When TaPdTe5 [#63] is calculated with r2SCAN+rVV10, the formation energy per atom is -0.36 eV per atom.